Calculated properties

We ran DFT-r2SCAN on rhombohedral Ag2AlBa (R-3m, rhombohedral) and found that its energy above the convex hull is 43 meV/atom, its cohesive energy (E_coh) is 3.10 eV atom⁻¹, its total density of states (TDOS) at EF is 0.50 per eV per atom, its γ_band is 4.72 mJ/(mol K²) and its density is 5.87 g/cm^3.
We ran DFT-r2SCAN on cubic AuPdScZn (F-43m, cubic) and found that its energy above the convex hull is 43 meV/atom, its cohesive energy (E_coh) is 3.97 eV atom⁻¹, its total density of states (TDOS) at EF is 0.44 per eV per atom, its γ_band is 4.16 mJ/(mol K²), its density is 10.38 g/cm^3 and its ΔHf (incl. SOC) is -0.723 eV atom⁻¹.
When tetragonal La2Mg3Sc (P4/mmm, tetragonal) is calculated with DFT-r2SCAN, the energy above the convex hull is 45 meV/atom, the cohesive energy (E_coh) is 2.91 eV atom⁻¹, the total density of states (TDOS) at EF is 0.89 per eV per atom, the γ_band is 12.60 mJ/(mol K²) and the density is 3.83 g/cm^3.
We ran DFT-r2SCAN on orthorhombic B4Nb2Ta (Immm, orthorhombic) and found that its energy above the convex hull is 15 meV/atom, its cohesive energy (E_coh) is 7.34 eV atom⁻¹, its total density of states (TDOS) at EF is 0.27 per eV per atom, its γ_band is 4.41 mJ/(mol K²), its density is 9.35 g/cm^3 and its ΔHf (incl. SOC) is -0.823 eV atom⁻¹.
We ran DFT-r2SCAN on triclinic Cu4Pd7Pt (P-1, triclinic) and found that its energy above the convex hull is 23 meV/atom, its cohesive energy (E_coh) is 4.24 eV atom⁻¹, its total density of states (TDOS) at EF is 1.09 per eV per atom, its γ_band is 31.0 mJ/(mol K²), its density is 11.86 g/cm^3 and its ΔHf (incl. SOC) is -0.074 eV atom⁻¹.
In experiments on AsCu3S4 (enargite, Pmn21), the density is 4.45 g/cm³. We ran DFT-r2SCAN on cubic AsCu3S4 (P-43m, cubic) and found that its energy above the convex hull is 37 meV/atom, its cohesive energy (E_coh) is 3.57 eV atom⁻¹, its total density of states (TDOS) at EF is 0.24 per eV per atom, its γ_band is 4.56 mJ/(mol K²) and its density is 4.50 g/cm^3.
When monoclinic Se6Sn2Ta (C2/m, monoclinic) is calculated with r²SCAN+rVV10, the energy above the convex hull is 43 meV/atom, the cohesive energy (E_coh) is 4.06 eV atom⁻¹, the total density of states (TDOS) at EF is 0.19 per eV per atom, the γ_band is 4.05 mJ/(mol K²), the density is 6.35 g/cm^3 and the ΔHf (incl. SOC) is -0.562 eV atom⁻¹.
We ran DFT-r2SCAN on triclinic Cu2Ir2Zn3 (P-1, triclinic) and found that its energy above the convex hull is 89 meV/atom, its cohesive energy (E_coh) is 3.89 eV atom⁻¹, its total density of states (TDOS) at EF is 0.45 per eV per atom, its γ_band is 7.35 mJ/(mol K²), its density is 12.7 g/cm^3 and its ΔHf (incl. SOC) is -0.109 eV atom⁻¹.
We ran DFT-r2SCAN on orthorhombic Co5P2Pa (Immm, orthorhombic) and found that its energy above the convex hull is 72 meV/atom, its cohesive energy (E_coh) is 5.15 eV atom⁻¹, its total density of states (TDOS) at EF is 0.48 per eV per atom, its γ_band is 8.96 mJ/(mol K²), its density is 9.93 g/cm^3 and its ΔHf (incl. SOC) is -0.566 eV atom⁻¹.
When tetragonal CaGa2Rh2 (P4/mbm, tetragonal) is calculated with DFT-r2SCAN, the energy above the convex hull is 88 meV/atom, the cohesive energy (E_coh) is 4.42 eV atom⁻¹, the total density of states (TDOS) at EF is 0.32 per eV per atom, the γ_band is 3.75 mJ/(mol K²) and the density is 7.97 g/cm^3.
We ran DFT-r2SCAN on tetragonal SbVZr (I4/mmm, tetragonal) and found that its energy above the convex hull is 14 meV/atom, its cohesive energy (E_coh) is 4.87 eV atom⁻¹, its total density of states (TDOS) at EF is 0.61 per eV per atom, its γ_band is 4.29 mJ/(mol K²), its density is 7.36 g/cm^3 and its ΔHf (incl. SOC) is -0.567 eV atom⁻¹.
When CaPtAgGa2 (P4/nmm) is calculated with DFT-r2SCAN, the energy above the convex hull is 24 meV/atom, the cohesive energy (E_coh) is 3.92 eV atom⁻¹, the total density of states (TDOS) at EF is 0.48 per eV per atom, the γ_band is 5.60 mJ/(mol K²), the density is 8.16 g/cm^3 and the ΔHf (incl. SOC) is -0.649 eV atom⁻¹.
When Ba2CaPd4Ge3 (P-4m2) is calculated with DFT-r2SCAN, the energy above the convex hull is 108 meV/atom, the cohesive energy (E_coh) is 4.12 eV atom⁻¹, the total density of states (TDOS) at EF is 0.53 per eV per atom, the γ_band is 12.6 mJ/(mol K²) and the density is 7.16 g/cm^3.
When rhombohedral CaCu2Mg (R-3m, rhombohedral) is calculated with DFT-r2SCAN, the energy above the convex hull is 69 meV/atom, the cohesive energy (E_coh) is 2.95 eV atom⁻¹, the total density of states (TDOS) at EF is 0.45 per eV per atom, the γ_band is 4.24 mJ/(mol K²) and the density is 3.84 g/cm^3.
We ran DFT-r2SCAN on orthorhombic MgSr3Zn (Cmcm, orthorhombic) and found that its energy above the convex hull is 59 meV/atom, its cohesive energy (E_coh) is 1.77 eV atom⁻¹, its total density of states (TDOS) at EF is 0.80 per eV per atom, its γ_band is 9.40 mJ/(mol K²) and its density is 3.12 g/cm^3.
When hexagonal In2Pd6Sb (P-62m, hexagonal) is calculated with DFT-r2SCAN, the energy above the convex hull is 42 meV/atom, the cohesive energy (E_coh) is 4.04 eV atom⁻¹, the total density of states (TDOS) at EF is 0.34 per eV per atom, the γ_band is 7.29 mJ/(mol K²), the density is 10.71 g/cm^3 and the ΔHf (incl. SOC) is -0.486 eV atom⁻¹.
We ran DFT-r2SCAN on RuIrO4 (Cmmm) and found that its energy above the convex hull is 0.0 meV/atom, its cohesive energy (E_coh) is 5.21 eV atom⁻¹, its total density of states (TDOS) at EF is 0.35 per eV per atom, its γ_band is 4.86 mJ/(mol K²), its density is 9.39 g/cm^3 and its ΔHf (incl. SOC) is -1.098 eV atom⁻¹.
When Eu3Re2O10 (C2/m) is calculated with DFT-r2SCAN, the energy above the convex hull is 32 meV/atom, the cohesive energy (E_coh) is 5.88 eV atom⁻¹, the total density of states (TDOS) at EF is 0.84 per eV per atom, the γ_band is 29.7 mJ/(mol K²), the density is 8.52 g/cm^3 and the ΔHf (incl. SOC) is -2.549 eV atom⁻¹.
When Y4SiTe3 (P2/c) is calculated with r²SCAN+rVV10, the energy above the convex hull is 1 meV/atom, the cohesive energy (E_coh) is 5.21 eV atom⁻¹, the total density of states (TDOS) at EF is 0.36 per eV per atom, the γ_band is 6.80 mJ/(mol K²), the density is 5.64 g/cm^3 and the ΔHf (incl. SOC) is -1.491 eV atom⁻¹.
When monoclinic AgMg2Sr8 (C2/m, monoclinic) is calculated with DFT-r2SCAN, the energy above the convex hull is 61 meV/atom, the cohesive energy (E_coh) is 1.90 eV atom⁻¹, the total density of states (TDOS) at EF is 1.19 per eV per atom, the γ_band is 30.9 mJ/(mol K²) and the density is 2.96 g/cm^3.
When monoclinic As3BiSe2Y6 (C2/m, monoclinic) is calculated with r²SCAN+rVV10, the energy above the convex hull is 27 meV/atom, the cohesive energy (E_coh) is 5.42 eV atom⁻¹, the total density of states (TDOS) at EF is 0.29 per eV per atom, the γ_band is 8.3 mJ/(mol K²), the density is 6.15 g/cm^3 and the ΔHf (incl. SOC) is -1.816 eV atom⁻¹.
We ran DFT-r2SCAN on LaMg3Co8 (R3m) and found that its energy above the convex hull is 106 meV/atom, its cohesive energy (E_coh) is 3.85 eV atom⁻¹, its total density of states (TDOS) at EF is 0.80 per eV per atom, its γ_band is 22.6 mJ/(mol K²) and its density is 6.58 g/cm^3.
When Ba2MoN3 (Cmce) is calculated with DFT-r2SCAN, the energy above the convex hull is 32 meV/atom, the cohesive energy (E_coh) is 5.01 eV atom⁻¹, the total density of states (TDOS) at EF is 0.37 per eV per atom, the γ_band is 5.28 mJ/(mol K²) and the density is 5.80 g/cm^3.
In the lab, Ni5Y (P6/mmm) shows a Sommerfeld coefficient of 36.42 mJ/(mol K²) (Haucke compound, polycrystal, low-temperature calorimetry) and a density of 7.76 g/cm³ (CaCu5 type, X-ray density from lattice constants). We ran DFT-r2SCAN on hexagonal Ni5Y (P6/mmm, hexagonal) and found that its energy above the convex hull is 0.0 meV/atom, its cohesive energy (E_coh) is 4.86 eV atom⁻¹, its total density of states (TDOS) at EF is 0.72 per eV per atom, its γ_band is 10.14 mJ/(mol K²) and its density is 7.99 g/cm^3.
When hexagonal Ge3V2Zr3 (P63/mcm, hexagonal) is calculated with DFT-r2SCAN, the energy above the convex hull is 39 meV/atom, the cohesive energy (E_coh) is 5.50 eV atom⁻¹, the total density of states (TDOS) at EF is 0.41 per eV per atom, the γ_band is 7.68 mJ/(mol K²) and the density is 7.05 g/cm^3.
We ran r²SCAN+rVV10 on monoclinic Ac4Br2PtRh (P2/m, monoclinic) and found that its energy above the convex hull is 0.0 meV/atom, its cohesive energy (E_coh) is 5.18 eV atom⁻¹, its total density of states (TDOS) at EF is 0.52 per eV per atom, its γ_band is 9.76 mJ/(mol K²), its density is 8.45 g/cm^3 and its ΔHf (incl. SOC) is -1.374 eV atom⁻¹.
We ran DFT-r2SCAN on orthorhombic Mg4SrZn (Pmma, orthorhombic) and found that its energy above the convex hull is 9 meV/atom, its cohesive energy (E_coh) is 1.79 eV atom⁻¹, its total density of states (TDOS) at EF is 0.45 per eV per atom, its γ_band is 6.30 mJ/(mol K²) and its density is 2.71 g/cm^3.
We ran DFT-r2SCAN on monoclinic C2NSc2Y2 (C2/m, monoclinic) and found that its energy above the convex hull is 95 meV/atom, its cohesive energy (E_coh) is 6.08 eV atom⁻¹, its total density of states (TDOS) at EF is 0.09 per eV per atom, its γ_band is 1.47 mJ/(mol K²) and its density is 4.41 g/cm^3.
When monoclinic Au3La3Pt (C2/m, monoclinic) is calculated with DFT-r2SCAN, the energy above the convex hull is 27 meV/atom, the cohesive energy (E_coh) is 4.94 eV atom⁻¹, the total density of states (TDOS) at EF is 0.62 per eV per atom, the γ_band is 10.22 mJ/(mol K²), the density is 10.93 g/cm^3 and the ΔHf (incl. SOC) is -0.983 eV atom⁻¹.
When orthorhombic Ag3MgSr4 (Pmm2, orthorhombic) is calculated with DFT-r2SCAN, the energy above the convex hull is 26 meV/atom, the cohesive energy (E_coh) is 2.40 eV atom⁻¹, the total density of states (TDOS) at EF is 0.59 per eV per atom, the γ_band is 11.12 mJ/(mol K²) and the density is 4.33 g/cm^3.
When Rb3Ag2PuCl9 (C2/m) is calculated with r²SCAN+U, the energy above the convex hull is 29 meV/atom, the total density of states (TDOS) at EF is 0.39 per eV per atom, the γ_band is 13.8 mJ/(mol K²), the density is 3.85 g/cm^3 and the density of states at the Fermi energy including spin-orbit interaction is 0.37 per eV per atom.
We ran DFT-r2SCAN on hexagonal PPdZr (P-62m, hexagonal) and found that its energy above the convex hull is 50 meV/atom, its cohesive energy (E_coh) is 5.53 eV atom⁻¹, its total density of states (TDOS) at EF is 0.68 per eV per atom, its γ_band is 4.77 mJ/(mol K²) and its density is 7.89 g/cm^3.